Simulation summary

r²SCAN+U run on rutile-type manganese difluoride finished: density = 3.89 g/cm³, energy above competing phases = -288 meV/atom; vs expt.: density = 3980 kg/m³ (tetragonal, 298 K)
r2SCAN meta-GGA run on trigonal Ba5Au6P6 (P-31m) finished: density = 7.49 g/cm³, energy above competing phases = 54 meV/atom, cohesive energy = 3.89 eV/atom, states at Fermi level = 0.17 per eV per atom
r²SCAN+rVV10 run on PdSe2 (P2/m), no spin finished: density = 6.21 g/cm³, cohesive energy = 3.51 eV/atom, states at Fermi level = 0.076 per eV per atom; vs expt.: PdSe2 (distorted pyrite-type orthorhombic, Pbca): density = 6.77 g/cm³
optB86b-vdW run on monoclinic SrCaN (C2/m) finished: density = 3.02 g/cm³, energy above competing phases = 4 meV/atom, states at Fermi level = 0.32 per eV per atom
r2SCAN meta-GGA run on KAu2As4 (I4/mmm) finished: density = 6.70 g/cm³, cohesive energy = 2.87 eV/atom, states at Fermi level = 0.25 per eV per atom
r2SCAN meta-GGA run on triclinic Li2Mg5Ni3O10 (P-1) finished: density = 4.41 g/cm³, energy above competing phases = 28 meV/atom
r2SCAN meta-GGA run on L21 Fe2TiGe finished: density = 8.18 g/cm³, cohesive energy = 4.76 eV/atom
r²SCAN+rVV10 run on orthorhombic CsAgHgTe2 (Cmme) finished: density = 6.43 g/cm³, energy above competing phases = 50 meV/atom, cohesive energy = 2.46 eV/atom
r²SCAN+rVV10 run on triclinic K2SiTe4 (P-1) finished: density = 3.88 g/cm³, cohesive energy = 3.05 eV/atom
r2SCAN meta-GGA run on CsW2O6 (Fd-3m) finished: density = 7.18 g/cm³, energy above competing phases = 28 meV/atom, cohesive energy = 6.09 eV/atom, states at Fermi level = 0.49 per eV per atom
r2SCAN meta-GGA run on Na2LiAlH6 (Fm-3m) finished: density = 1.47 g/cm³, energy above competing phases = -10 meV/atom, cohesive energy = 2.44 eV/atom; vs expt.: density = 1.405 g/cm³
r²SCAN+U run on orthorhombic BaCrO2 (Cmcm) finished: density = 5.48 g/cm³, energy above competing phases = 82 meV/atom
r²SCAN+rVV10 run on trigonal AlCrSe3 (P-3m1) finished: density = 4.64 g/cm³, energy above competing phases = 54 meV/atom, cohesive energy = 4.00 eV/atom
r2SCAN meta-GGA run on Fe2BO4 (Pnma) finished: density = 4.77 g/cm³, energy above competing phases = 23 meV/atom, cohesive energy = 5.76 eV/atom, states at Fermi level = 0.59 per eV per atom
r²SCAN+rVV10 run on rhombohedral BaZn5P4 (R3m) finished: density = 4.92 g/cm³, energy above competing phases = 65 meV/atom, cohesive energy = 2.97 eV/atom
r²SCAN+D4 run on orthorhombic AuSbS (Pca2_1) finished: density = 7.93 g/cm³, energy above competing phases = 42 meV/atom
r2SCAN meta-GGA run on monoclinic Mg3Hf2Nb2S8 (Cm) finished: density = 5.47 g/cm³, energy above competing phases = 40 meV/atom, cohesive energy = 5.16 eV/atom
r2SCAN meta-GGA run on orthorhombic CdGa2O4 (cadmium gallate) (Cmcm) finished: density = 7.29 g/cm³, cohesive energy = 4.37 eV/atom; vs expt.: CdGa2O4 (spinel, Fd-3m): density = 6.62 g/cm³ (X-ray density)
r2SCAN meta-GGA run on cubic Na2AgBi (F-43m), ISPIN = 1 finished: density = 6.38 g/cm³, cohesive energy = 2.14 eV/atom, states at Fermi level = 0.008 per eV per atom
r²SCAN+rVV10 run on rhombohedral CsAu3Tl2As2 (R-3m) finished: density = 9.84 g/cm³, cohesive energy = 3.12 eV/atom
r2SCAN meta-GGA run on rhombohedral NaCuMgTe2 (R3m) finished: density = 4.38 g/cm³, energy above competing phases = 40 meV/atom, cohesive energy = 3.00 eV/atom
r2SCAN meta-GGA run on cubic LiTiCuZn (F-43m) finished: density = 5.55 g/cm³, energy above competing phases = 129 meV/atom, cohesive energy = 2.95 eV/atom, states at Fermi level = 0.45 per eV per atom
r²SCAN+U run on tetragonal PbNi2F6 (P4_2/mnm) finished: density = 5.95 g/cm³, energy above competing phases = 56 meV/atom
r²SCAN+rVV10 run on AlB3O6 (P-1) finished: density = 2.82 g/cm³, energy above competing phases = 56 meV/atom, cohesive energy = 6.72 eV/atom
r²SCAN+rVV10 run on chalcopyrite copper aluminum telluride finished: density = 5.30 g/cm³, energy above competing phases = -33 meV/atom, cohesive energy = 3.60 eV/atom; vs expt.: density = 5.5 g/cm³ (chalcopyrite)
r2SCAN meta-GGA run on rhombohedral Y2Ni8Be9 (R-3m) finished: density = 5.87 g/cm³, cohesive energy = 4.50 eV/atom, states at Fermi level = 0.627 per eV per atom
r²SCAN+rVV10 run on rhombohedral TcBr3 (technetium tribromide) (R-3c) finished: density = 5.73 g/cm³, energy above competing phases = 97 meV/atom, cohesive energy = 3.21 eV/atom, states at Fermi level = 0.34 per eV per atom
DFT (PBE) run on rhombohedral NaBiF4 (sodium bismuth fluoride) (R-3m) finished: density = 5.40 g/cm³, energy above competing phases = 46 meV/atom, cohesive energy = 3.89 eV/atom
DFT (PBE) run on monoclinic Ca6YIr2 (C2/c) finished: density = 4.24 g/cm³, energy above competing phases = -9 meV/atom, cohesive energy = 3.72 eV/atom, states at Fermi level = 0.59 per eV per atom
r2SCAN meta-GGA run on monoclinic KBa3Ge4 (P2/m) finished: density = 4.70 g/cm³, energy above competing phases = 22 meV/atom, cohesive energy = 3.40 eV/atom, states at Fermi level = 0.31 per eV per atom
DFT (PBE) run on hexagonal La3Co11Si4 (P-62m) finished: density = 7.48 g/cm³, energy above competing phases = 74 meV/atom, cohesive energy = 5.15 eV/atom, states at Fermi level = 1.03 per eV per atom
r²SCAN+rVV10 run on Li4MnZr2Cl12 (Cmmm) finished: density = 2.84 g/cm³, energy above competing phases = 7 meV/atom, cohesive energy = 4.03 eV/atom